Task: estimate the r²SCAN+rVV10 result for La2BiS5 (I4/mmm) (remark: the magnetic order is undecided).
Answer: magnetic moment 0.00 μB per formula unit

Task: estimate the r2SCAN meta-GGA result for LuYMn₄ (#216).
Answer: magnetic moment 0.00 μB per formula unit

Task: estimate the r2SCAN meta-GGA result for TbAgO₂ (#166) (remark: 4f moments left out).
Answer: magnetic moment 0.00 μB per formula unit

Task: estimate the r2SCAN meta-GGA result for TlPuO3 (P4/mbm).
Answer: magnetic moment 3.0 μB per formula unit

Task: estimate the HISS result for MnWB (#127) (remark: doubtful; another spin order may be lower).
Answer: magnetic moment 3.92 μB per formula unit

Task: estimate the r2SCAN meta-GGA result for RuGaAl (#129).
Answer: magnetic moment 0.00 μB per formula unit

Q: What does r²SCAN+rVV10 give for La₂ReO₅ (#87)?
A: The magnetic moment is 0.00 μB per formula unit.

Q: What does r2SCAN meta-GGA give for perovskite CaMnO₃ (#62)?
A: The magnetic moment is 0.00 μB per formula unit.

Task: estimate the r2SCAN meta-GGA result for AgBiF₅ (#15).
Answer: magnetic moment 0.00 μB per formula unit

Task: estimate the r2SCAN meta-GGA result for MgFe₄ (#87).
Answer: magnetic moment 10.33 μB per formula unit

Task: estimate the r2SCAN meta-GGA result for Mn₂As₂O₇ (#5).
Answer: magnetic moment 0.00 μB per formula unit

Q: What does r²SCAN+rVV10 give for Ga₃P₂Se (#164)?
A: The magnetic moment is 0.00 μB per formula unit.

Q: What does optB88-vdW give for Sr₂MoH₂ (#69) (remark: another spin order may be lower)?
A: The magnetic moment is 4.00 μB per formula unit.

Q: What does r2SCAN meta-GGA give for LuWO₄Cl (#129)?
A: The magnetic moment is 0.00 μB per formula unit.

Task: estimate the r2SCAN meta-GGA result for HfTa₉Nb₂C₆ (#157).
Answer: magnetic moment 0.00 μB per formula unit

Q: What does r²SCAN+U give for BaCu₄TiO(PO₄)₄ (#90)?
A: The magnetic moment is 0.00 μB per formula unit.

Q: What does optB86b-vdW give for ZrPd (#63)?
A: The magnetic moment is 0.00 μB per formula unit.

Task: estimate the r2SCAN meta-GGA result for SrBi₂Te₄ (#62).
Answer: magnetic moment 0.00 μB per formula unit

Q: What does r2SCAN meta-GGA give for Ta₅H₃ (#1)?
A: The magnetic moment is 0.00 μB per formula unit.

Task: estimate the HSEsol result for RbLiMgSe2 (I-4m2).
Answer: magnetic moment 0.00 μB per formula unit

Task: estimate the r2SCAN meta-GGA result for Ce₂CuO₂Se₂ (#137).
Answer: magnetic moment 1.00 μB per formula unit

Q: What does r²SCAN+rVV10 give for Mg₂ZnO₃ (#71)?
A: The magnetic moment is 0.00 μB per formula unit.

Task: estimate the DFT (PBE) result for RuNi (#156).
Answer: magnetic moment 0.13 μB per formula unit

Q: What does r2SCAN meta-GGA give for TlPt(SO₄)₂ (#12)?
A: The magnetic moment is 0.00 μB per formula unit.

Task: estimate the r²SCAN+rVV10 result for Cs₃ThPu₂Se₆ (#12).
Answer: magnetic moment 11.00 μB per formula unit

Task: estimate the DFT (PBE) result for V11FeB8 (P2/m).
Answer: magnetic moment 1.46 μB per formula unit

Q: What does DFT (PBEsol) give for ErSH (P-6m2) (remark: other calculations of this phase find no net moment)?
A: The magnetic moment is 2.92 μB per formula unit.

Q: What does r2SCAN meta-GGA give for MnP-type RhSb?
A: The magnetic moment is 0.00 μB per formula unit.

Task: estimate the DFT (PBEsol) result for TiNbCo₆ (#187).
Answer: magnetic moment 0.00 μB per formula unit

Q: What does DFT (PBEsol) give for CoZn₃ (#136)?
A: The magnetic moment is 0.09 μB per formula unit.

Q: What does HSE06 hybrid DFT give for AmO₂ (#141) (remark: another spin order may be lower)?
A: The magnetic moment is 5.00 μB per formula unit.

Task: estimate the r2SCAN meta-GGA result for Mo₂CuBe₃ (#194).
Answer: magnetic moment 0.00 μB per formula unit